Formula & Space group & Case & Method & Lowest Γ-point phonon frequency excluding acoustic modes (imaginary reported as negative) [cm⁻¹] \\
\hline
Li3YSc2S3Te3 & P31m & +1.6% biaxial strain in the (10-10) plane & HSE06 & 68.46 \\